Calculated properties

NaV5Te8 (space group Cm) was studied in r2SCAN+rVV10, where its ΔH_f equals -0.59 eV/atom.